* ordered Zn0.5Cd0.5SiP1.5As0.5 (P1, No. 1): PET-OMAD-S (machine-learned potential) unit cell volume 163.4 Å³, number of atoms in the cell 8
* TbGeO3Cl (C2/m, No. 12): r2SCAN unit cell volume (Z = 4) 349.9 Å³
* TiNbRu2 (Cmcm, No. 63): PET-OMat-S (machine-learned potential) unit cell volume (Z = 4) 246.1 Å³, volume per atom 15.38 Å³
* CdSb2O4 (C2/m, No. 12): r²SCAN+rVV10 unit cell volume 445.8 Å³, number of atoms in the cell 28
* mercury indium selenide (I-4, No. 82): PBE unit cell volume 425.2 Å³, number of atoms in the cell 14
* Hg2As3Br (C2/c, No. 15): HSE06 unit cell volume (Z = 4) 630.5 Å³
* La2Ir3ZnP4 (P-4m2, No. 115): r2SCAN unit cell volume 173.3 Å³, number of atoms in the cell 10
* Pb2ZrTiO6 (I4mm): r2SCAN unit cell volume 271.8 Å³, number of atoms in the cell 20
* Pr23Mg4Pt7 (P6_3mc, No. 186): r2SCAN unit cell volume 2088 Å³, number of atoms in the cell 68
* ordered ZnSn0.5Ge0.5O3 (R3, No. 146): SevenNet-l3i5 (machine-learned potential) unit cell volume (hexagonal axes, 30 atoms) 325.6 Å³
* ScAgTi2O6 (I-42m): r2SCAN unit cell volume 216.4 Å³, number of formula units Z 2, volume per atom 10.82 Å³
* cerussite (lead(II) carbonate) (Pnma, No. 62): r²SCAN+rVV10 unit cell volume (20 atoms) 264.6 Å³